| Formula | Space group | Theory | Plasma frequency ωp [eV] | Root mean square (RMS) electron velocity on the Fermi surface [×10⁵ m/s] | Figure of merit ρ0λ [×10⁻¹⁶ Ω m²] | Minimum plasma frequency [eV] | ωp,max [eV] | ρλ product along the best axis [×10⁻¹⁶ Ω m²] |
|---|---|---|---|---|---|---|---|---|
| Mn1 Pt4 Zn3 | I4/mmm, no. 139 | r2SCAN meta-GGA | 4.37 | 7.18 | 20.5 | 4.07 | 4.91 | 17.0 |